First-principles data

* CoCu8 in I4/mmm: PET-OMat-S (machine-learned potential) cell volume 210.4 Å³, number of atoms in the cell 18, volume per atom 11.69 Å³
* CuAl2-type Zr2Rh: BLYP unit cell volume (12 atoms) 248.9 Å³
* Mn2V3GaS8 in R-3m: r2SCAN (remark: not the ground state) unit-cell volume (hexagonal axes) 796.0 Å³, number of formula units Z 3, volume per atom 18.95 Å³
* BaHgO2 in R-3m: r2SCAN conventional cell volume (hexagonal axes) 287.1 Å³, number of atoms in the cell 12
* PrBiHf2O7 in P21: r2SCAN cell volume (Z = 4) 623.5 Å³
* HoCr4Al8 in I4/mmm: r2SCAN volume of the conventional unit cell 419.4 Å³, number of formula units Z 2
* MgCrV(PO4)2F2 in P-1: r2SCAN+U unit cell volume (Z = 1) 174.0 Å³
* La3CuAu in Cmcm: r2SCAN cell volume (Z = 4) 567.6 Å³, volume per atom 28.38 Å³
* Co2Ga2Ge in P-3m1: r2SCAN unit-cell volume (Z = 1) 66.38 Å³
* HgGa4Sb4Te in Pmn21: HSE06+D3 conventional cell volume 573.0 Å³, number of atoms in the cell 20
* AgAsO3 in R3m: LDA (remark: doubtful: it relaxed to a cell whose proportions differ from the given one's by over 8%) unit cell volume (hexagonal axes) 154.0 Å³, number of formula units Z 3
* lanthanum(III) phosphate in P21/c: r2SCAN unit cell volume (24 atoms) 308.6 Å³
* AuCuSnBi in P3m1: PW91 unit cell volume (Z = 1) 91.98 Å³
* BaCaSb in P4/nmm: PBEsol+D3(BJ) volume of the unit cell (6 atoms) 201.7 Å³, volume per atom 33.61 Å³
* Sn3Zr2SSe9 in P3m1: rev-vdW-DF2 unit cell volume 383.0 Å³, number of formula units Z 1, volume per atom 25.53 Å³
* ScAl3O6 in R-3: r2SCAN cell volume (hexagonal axes) 556.2 Å³, number of formula units Z 6